| formula | space group | method | result |
|---|---|---|---|
| tetragonal NbGa | No. 141 | GGA-PBEsol | conventional cell volume (16 atoms) 259.5 Å³ |
| orthorhombic Pb4Se3Te | No. 65 | GGA-PBEsol | conventional cell volume 474.4 Å³; number of formula units Z 2 |
| trigonal V4S5Te3 | No. 156 | rVV10 | conventional cell volume (12 atoms) 255.2 Å³ |
| ScCr2B2 | I4/mmm | r²SCAN | conventional cell volume (Z = 2) 106.4 Å³ |